DFT results

TiWTaAl [F-43m], on the lattice of TiWMoAl | PBEsol | lowest optical-branch frequency at the BZ center (negative for an imaginary mode) 150.7 cm-1
zinc-blende SiGe [F-43m], -0.5% biaxial strain in the (001) plane | LDA | hole eff. mass (directional harmonic avg.) 0.167 m_0 | E_strained − E_unstrained 0.530 meV atom⁻¹ | mean in-plane stress (negative in compression) -0.833 GPa
Nb2S2F [C2/m], without spin polarization | PBE | G 54 GPa | elastic modulus 135 GPa
Dy2O2Te [I4/mmm], same cell size and shape as Ce2O2Te | PBE | N(E) within ~0.2 eV of E_F 2.664 states/eV per atom | spin polarization near E_F -93.09 % | highest spin moment of any atom 4.718 μB